Simulation summary

compound; space group; system; functional; remark; result
orthorhombic bismuthyl nitrate; Pcca; -; r2SCAN+rVV10; -; formation energy -0.81 eV per atom
MgSnO3; R3c; -; r²SCAN; -; "elastic constant (C11) 314 GPa; elastic constant (C12) 120 GPa; elastic constant (C13) 106 GPa; elastic constant (C33) 287 GPa; elastic constant (C44) 102 GPa; elastic constant (C14) 2.5 GPa"
cubic Sr2HgSn; Fm-3m; temperature: 300; r²SCAN; -; lattice thermal conductivity along c at 300 K by the Boltzmann equation in r2SCAN 0.85 W/(m K)
orthorhombic Y5NiIn2; Pbam; -; r²SCAN; -; calculated band gap 0.00 eV
monoclinic KNa4BiO5; C2/m; -; r²SCAN; -; "field gradient Vzz (K) 8.35 ×10²¹ V/m²; field gradient's asymmetry (K) 0.92; quadrupole coupling size (K) 12.2 MHz; highest NQR line (K) 6.90 MHz; field gradient Vzz (Bi) 45.7 ×10²¹ V/m²; field gradient's asymmetry (Bi) 0.13"
largely disordered NiZr on top of Al2O3; -; -; r²SCAN; a learned potential made the glass; "work function of the parted electrode 3.317 eV; unrelaxed work of separation 3.874 J/m²"
tetragonal Nb14FePt; P4/mmm; -; r²SCAN; -; "magnetisation 0.039 T; spin polarisation at Fermi level -9 %"
tetragonal Au5InGe; P4/mmm; -; DFT-LDA; -; density of states within about 0.4 eV of the Fermi level 0.321 states/eV per atom